First-principles data

When Ba₃B₂N₄ (barium nitridoborate) [P2₁2₁2₁] (at 300 K) is calculated with r2SCAN meta-GGA, the phonon frequency below which 50% of the heat is carried is 33 cm-1 and the phonon frequency below which 90% of the heat is carried is 99 cm-1.
When SrIrGe₂ [Cmcm] is calculated with r2SCAN meta-GGA, the DOS at the Fermi level is 0.43 per eV per atom.
We ran r²SCAN+U on Ca₂FeWO₆ [P1] and found that its second-order elastic constant C11 is 263 GPa, its second-order elastic constant C12 is 133 GPa, its second-order elastic constant C13 is 96.0 GPa, its second-order elastic constant C22 is 240 GPa, its second-order elastic constant C23 is 88.4 GPa and its second-order elastic constant C33 is 122 GPa.
When Cs₂Pu(PO₄)₂ [P-3m1] is calculated with r2SCAN meta-GGA, the enthalpy of formation is -2.73 eV per atom.